[r²SCAN+rVV10] K2CaPaSe4 in P2/m: electron effective mass along the b axis = 2.7 m0, electron effective mass along a direction 19° from [101] = 9.5 m0, electron effective mass along a direction 14° from [101̄] = 30 m0
[HSE06] MgFeAs2O7 in P21/c: largest sphere-integrated Fe moment magnitude = 3.37 μ_B